First-principles data

| crystal | symmetry | method | unit-cell volume [Å³] | number of formula units Z | volume per atom [Å³] |
|---|---|---|---|---|---|
| NbSeSBr2 | Cm | PBE+D3(BJ) | 489.5 | 4 | 24.47 |